{"compound": "Ta4TiNbFe2", "space_group": "P4/mmm", "method": "r²SCAN", "remark": "another spin order may be lower", "total spin moment [μB per formula unit]": 1.06}
{"compound": "WTi5Al2", "space_group": "P-4m2", "method": "r²SCAN+D3(BJ)", "remark": "another spin order may be lower", "net moment [μB/formula unit]": 2.16}
{"compound": "MnZnCr3AlSe8", "space_group": "R3m", "method": "MS-PBEl", "remark": "another spin order may be lower", "magnetic moment [μB/formula unit]": 14.0}
{"compound": "Ca2TeSe", "space_group": "R3m", "method": "r²SCAN+rVV10", "magnetic moment [μB/formula unit]": 0.00}